Br3CsPd in C2/m by HSE06 => formation energy -1.2 eV/atom